bismuth bromide in C2/m, -0.5% biaxial strain parallel to (001) by HISS → calculated energy gap 3.75 eV
CaCrMnP2 in I-4m2, +1.5% biaxial strain in the (100) plane by hybrid DFT (HSE06) → calculated energy gap 0.00 eV
IrSbSe4 in C2/m by hybrid DFT (HSE06) → calculated energy gap 0.98 eV
Bi5SbS4Te5 in Cm by HSE06+D3(BJ) → calculated energy gap 1.14 eV